Calculated properties

- hexagonal YH3O3 (P63/m): MACE-MPA-0 (machine-learned potential) conventional cell volume (14 atoms) 123.5 Å³
- bcc Ta: r2SCAN meta-GGA conventional cell volume 36.17 Å³, number of atoms in the cell 2
- MgPtF6 (R-3): r2SCAN meta-GGA conventional cell volume (hexagonal axes) 294.2 Å³, number of atoms in the cell 24
- α-LiIO3: PET-MAD-S 1.6+D3(BJ) (machine-learned potential) conventional cell volume 128.0 Å³, number of formula units Z 2
- Ga3As2Sb (I-4m2): PBE+D3 conventional cell volume 307.7 Å³, number of atoms in the cell 12, volume per atom 25.64 Å³
- intermetallic Ni2CuAl3 (Cmmm): r2SCAN meta-GGA conventional cell volume 145.0 Å³, number of formula units Z 2
- zirconium nitride Zr3N4 (I-43d): DFT (PBE) conventional cell volume (28 atoms) 449.9 Å³
- intermetallic Lu3Rh2Pt (P4/mmm): r2SCAN meta-GGA conventional cell volume 113.6 Å³, number of formula units Z 1, volume per atom 18.93 Å³
- AlBN2 (P3m1): DFT (PBEsol) conventional cell volume (Z = 1) 32.84 Å³
- calcium zinc antimonide CaZn2Sb2 (P-3m1): r2SCAN meta-GGA conventional cell volume (5 atoms) 127.3 Å³
- europium tungsten oxide Eu2W3O12 (C2/c): r2SCANh conventional cell volume (Z = 4) 944.5 Å³, volume per atom 13.89 Å³
- barium strontium zinc phosphide BaSrZn4P4 (P4/mmm): PBE0 conventional cell volume 208.2 Å³, number of atoms in the cell 10, volume per atom 20.82 Å³
- zinc tin selenide Zn2SnSe4 (P-42m): r2SCAN meta-GGA conventional cell volume (Z = 1) 179.0 Å³
- K2Cu2SSe (Amm2): DFT (PBEsol) conventional cell volume 336.5 Å³, number of formula units Z 2
- intermetallic CoZn (P4/mmm): r2SCAN meta-GGA conventional cell volume 24.10 Å³, number of formula units Z 1
- KLiSr2Cl6 (R3): r2SCAN+rVV10 conventional cell volume (hexagonal axes, 30 atoms) 866.1 Å³, volume per atom 28.87 Å³
- intermetallic Ba2Sr2Cu (P4/mmm): DFT-LDA conventional cell volume 222.2 Å³, number of atoms in the cell 5
- Li4Ti5O12 (C2/c): r2SCAN meta-GGA conventional cell volume 870.2 Å³, number of formula units Z 4
- copper zirconium sulfide CuZr4S8 (F-43m): r2SCAN meta-GGA conventional cell volume 1132 Å³, number of atoms in the cell 52
- Hf4ZrS8Te2 (C2/m): HSE06+D3 conventional cell volume 758.7 Å³, number of formula units Z 2
- MoWN2 (P-3m1): DFT (PBE) conventional cell volume (4 atoms) 40.67 Å³
- zirconium titanium antimonide ZrTiSb2 (R-3m): DFT (PBEsol) conventional cell volume (hexagonal axes, 12 atoms) 270.5 Å³, volume per atom 22.54 Å³
- iridium gallium boride Ir6Ga2B (Fm-3m): r2SCAN+rVV10 conventional cell volume (36 atoms) 488.5 Å³, volume per atom 13.57 Å³
- lithium lead fluoride Li2PbF6 (P-31m): LDA+U conventional cell volume 96.93 Å³, number of formula units Z 1